{"compound": "ZrAs (zirconium monoarsenide)", "space_group": "No. 225", "method": "PBEsol with the coupling to phonons", "Sommerfeld coefficient [mJ/(mol K²)]": 4.20}
{"compound": "In4PS3", "space_group": "I4/mmm", "method": "PBEsol with the coupling to phonons", "Sommerfeld coefficient [mJ/(mol K²)]": 10.76}
{"compound": "Nb2MoSe", "space_group": "No. 129", "method": "PBEsol with the coupling to phonons", "Sommerfeld coefficient [mJ/(mol K²)]": 12.32}
{"compound": "Co3BeSi4", "space_group": "No. 166", "method": "PBEsol with the coupling to phonons", "Sommerfeld coefficient [mJ/(mol K²)]": 11.66}